Calculated properties

r2SCAN meta-GGA run on BiSbO3 (P21212) finished: volume of the conventional unit cell = 352.0 Å³, number of formula units Z = 4
r²SCAN+D3 run on aragonite-type strontium carbonate finished: volume of the conventional unit cell = 254.8 Å³, number of atoms in the cell = 20
HSE06 hybrid DFT run on C5Ge3Si2 (R3m) finished: unit cell volume (hexagonal axes) = 340.3 Å³, number of formula units Z = 3, volume per atom = 11.34 Å³
rVV10 run on MoSeTe (Pnma) finished: unit cell volume = 291.4 Å³, number of formula units Z = 4
r²SCAN+rVV10 run on LiSn2Te3 (P-3m1) finished: cell volume V (Z = 1) = 172.1 Å³
r²SCAN+D4 run on C2N2S (Cmce) finished: unit cell volume (40 atoms) = 784.2 Å³
r2SCAN meta-GGA run on URhSn (P-62m) finished: conventional cell volume = 192.0 Å³, number of formula units Z = 3
rev-vdW-DF2 run on In2S2Se (C2) finished: unit-cell volume = 482.1 Å³, number of atoms in the cell = 20